crystal  space group  functional  remark  result
NbRh2Cu3Al2  P3m1  r2SCAN  -  cell volume (8 atoms) 115.3 Å³
TaNbNi  Fddd  PBEsol  -  cell volume V 731.6 Å³; number of atoms in the cell 48; volume per atom 15.24 Å³
PdCu3Zn2  C2/m  r2SCAN  -  volume of the unit cell (Z = 4) 304.6 Å³
CsKNa2Te2  P-3m1  PET-OMAD-S+D3(BJ) (machine-learned potential)  -  unit cell volume 199.3 Å³; number of formula units Z 1; volume per atom 33.22 Å³
Li2In2Te3S  C2  PBEsol  -  cell volume V 472.9 Å³; number of formula units Z 2; volume per atom 29.55 Å³
Sr3AlO4F  I4/mcm  HSE06  -  cell volume V (Z = 4) 509.4 Å³
Au2SnCuIn2  P-4m2  r2SCAN-L  -  unit cell volume (6 atoms) 136.3 Å³
Sr  Fm-3m  PBE  -  unit cell volume 219.2 Å³; number of atoms in the cell 4
ScCo2  Fd-3m  optB86b-vdW  doubtful  unit cell volume (24 atoms) 311.0 Å³
TaRh  Pmma  r2SCAN+SOC  -  unit cell volume (Z = 6) 187.5 Å³
Zn2NBr  Pna2_1  r2SCAN+rVV10  -  unit-cell volume 282.1 Å³; number of formula units Z 4
Ba4Zn6TlGaSn8  I-42m  r2SCAN  -  volume of the unit cell 1064 Å³; number of atoms in the cell 40
HfTi3O8  C222  RPBE  -  conventional cell volume 302.2 Å³; number of formula units Z 2
Ti8CuAgZn2  I4/mmm  HSE03  -  volume of the unit cell (Z = 2) 389.8 Å³
Sb2Se3  C2/m  PET-OMat-S+D3(BJ) (machine-learned potential)  -  unit-cell volume 534.8 Å³; number of formula units Z 4
MoCo7  P-6m2  LDA  -  volume of the conventional unit cell 83.22 Å³; number of formula units Z 1
AgMg2GaTe4  Pmn21  r2SCAN  -  volume of the conventional unit cell 517.3 Å³; number of formula units Z 2
PdZn2  P-3m1  HSE06  -  unit cell volume 45.08 Å³; number of formula units Z 1
Ce4Ni2C4N  Pmmm  r2SCAN  -  unit cell volume (Z = 1) 160.8 Å³
GeSeS  P21/c  r2SCAN  -  unit-cell volume 330.7 Å³; number of formula units Z 4; volume per atom 27.56 Å³
TaNbV2O10  Pm  PBE  -  unit-cell volume 223.5 Å³; number of atoms in the cell 14
YZrNbN3  P3m1  PBEsol  -  unit-cell volume 71.76 Å³; number of formula units Z 1; volume per atom 11.96 Å³
SiC  Cmmm  PET-MAD-S 1.6 (machine-learned potential)  -  conventional cell volume 115.7 Å³; number of atoms in the cell 8; volume per atom 14.46 Å³
Sc3MgC  P6_3/mmc  r2SCAN  -  conventional cell volume 207.9 Å³; number of atoms in the cell 10